First-principles data

TiAg3 in Pmmn | GGA-PBEsol | unit cell volume (8 atoms): 130.9 Å³ | volume per atom: 16.36 Å³
BBe3 in Cmcm, orthorhombic | r2SCAN+rVV10 | unit cell volume (16 atoms): 125.8 Å³
Ge10Sc11 in I4/mmm, tetragonal | r2SCAN meta-GGA | unit cell volume (84 atoms): 1617 Å³
SeZr2 in P63/mmc, hexagonal | HSE06 hybrid DFT | unit cell volume: 129.6 Å³ | number of atoms in the cell: 6
AlC2LiSi in P3m1, trigonal | r2SCAN meta-GGA | unit cell volume: 53.60 Å³ | number of formula units Z: 1
Cd2Pb3Sn3S8 in Pmm2 | GGA-PBEsol | unit cell volume: 373.5 Å³ | number of formula units Z: 1
Ag2AuSn in P3m1, trigonal | PET-OMAD-S (machine-learned potential) | unit cell volume: 75.22 Å³ | number of atoms in the cell: 4
NbSbO5 in C2/c | r2SCAN meta-GGA | unit cell volume (28 atoms): 342.4 Å³ | volume per atom: 12.23 Å³
AsBi3Ca2Mg4 in P3m1, trigonal | PET-OMAD-S (machine-learned potential) | unit cell volume: 277.5 Å³ | number of formula units Z: 1 | volume per atom: 27.75 Å³
Al5As2P3 in Imm2, orthorhombic | PET-MAD-S 1.6+D3(BJ) (machine-learned potential) | unit cell volume: 422.8 Å³ | number of atoms in the cell: 20
rutile SnO2 in P42/mnm | r2SCAN+D3 | unit cell volume (6 atoms): 72.00 Å³
Lu6Os7Ga16 in Fm-3m | r2SCAN meta-GGA | unit cell volume: 1953 Å³ | number of atoms in the cell: 116 | volume per atom: 16.84 Å³